Calculated properties

Zn₃BeO₄ [I4̄2m]
functional: r2SCAN
Pugh's ratio B/G: 2.70
longitudinal elastic wave velocity (v_l): 6.76 km s⁻¹
shear wave velocity: 3.36 km s⁻¹
Debye velocity: 3.78 km s⁻¹
Debye temp.: 517 K
minimum lattice thermal conductivity κ_min: 1.6 W/m·K

HfTi3Bi2As2 [P3m1]
functional: r2SCAN
remark: metallic, and in good metals electrons carry most of the heat
Pugh's ratio B/G: 1.74
longitudinal elastic wave velocity (v_l): 4.57 km s⁻¹
shear wave velocity: 2.61 km s⁻¹
Debye velocity: 2.90 km s⁻¹
Debye temp.: 315 K
minimum lattice thermal conductivity κ_min: 0.73 W/m·K

cubic spinel Zn₂GeO₄
functional: r2SCAN
Pugh's ratio B/G: 2.60
longitudinal elastic wave velocity (v_l): 6.92 km s⁻¹
shear wave velocity: 3.49 km s⁻¹
Debye velocity: 3.91 km s⁻¹
Debye temp.: 535 K
minimum lattice thermal conductivity κ_min: 1.6 W/m·K

Cs₂NaErF₆ [Fm3̄m]
functional: r2SCAN
Pugh's ratio B/G: 1.82
longitudinal elastic wave velocity (v_l): 3.59 km s⁻¹
shear wave velocity: 2.02 km s⁻¹
Debye velocity: 2.25 km s⁻¹
Debye temp.: 255 K
minimum lattice thermal conductivity κ_min: 0.61 W/m·K

CdTe [P6₄22]
functional: r2SCAN+rVV10
Pugh's ratio B/G: 2.60
longitudinal elastic wave velocity (v_l): 3.36 km s⁻¹
shear wave velocity: 1.69 km s⁻¹
Debye velocity: 1.90 km s⁻¹
Debye temp.: 180 K
minimum lattice thermal conductivity κ_min: 0.38 W/m·K
experiment: CdTe (zincblende, F-43m): longitudinal speed of sound 3.35 km/s, transverse speed of sound 1.7 km/s (300 K), Debye temperature 160 K (calorimetric, low-temperature limit)

HfZr4TiSi4 [P4/m]
functional: r2SCAN
remark: metallic, and in good metals electrons carry most of the heat
Pugh's ratio B/G: 1.41
longitudinal elastic wave velocity (v_l): 6.53 km s⁻¹
shear wave velocity: 3.94 km s⁻¹
Debye velocity: 4.36 km s⁻¹
Debye temp.: 494 K
minimum lattice thermal conductivity κ_min: 1.2 W/m·K

AlCrRhO₆ [P4₂nm]
functional: r2SCAN
Pugh's ratio B/G: 2.09
longitudinal elastic wave velocity (v_l): 8.55 km s⁻¹
shear wave velocity: 4.62 km s⁻¹
Debye velocity: 5.15 km s⁻¹
Debye temp.: 723 K
minimum lattice thermal conductivity κ_min: 2.2 W/m·K

MnTi₂SbO₈ [Cmmm]
functional: r2SCAN+U
Pugh's ratio B/G: 2.23
longitudinal elastic wave velocity (v_l): 7.97 km s⁻¹
shear wave velocity: 4.23 km s⁻¹
Debye velocity: 4.72 km s⁻¹
Debye temp.: 635 K
minimum lattice thermal conductivity κ_min: 1.9 W/m·K